LaGa3 (C2/m)
functional: DFT-PBEsol
conventional cell volume (Z = 4): 334.2 Å³
volume per atom: 20.89 Å³

rhombohedral AuSr2N (No. 160)
functional: DFT-HSE06
volume of the conventional unit cell (hexagonal axes, 12 atoms): 294.9 Å³

tetragonal TiHf2C3 (No. 139)
functional: DFT-PBEsol
cell volume: 138.3 Å³
number of formula units Z: 2

triclinic Nb15In16AuO48 (No. 1)
functional: r²SCAN+rVV10
conventional cell volume (Z = 1): 1286 Å³

orthorhombic Au2GeSb (No. 59)
functional: DFT-r2SCAN
unit cell volume (8 atoms): 173.6 Å³
volume per atom: 21.70 Å³

tetragonal InPd8 (No. 139)
functional: DFT-PBE
unit cell volume (Z = 2): 284.0 Å³

orthorhombic AlTa2 (No. 63)
functional: DFT-HSE06
conventional cell volume (12 atoms): 206.6 Å³
volume per atom: 17.21 Å³

orthorhombic InBa2 (No. 62)
functional: DFT-r2SCAN
unit cell volume: 536.0 Å³
number of formula units Z: 4
volume per atom: 44.67 Å³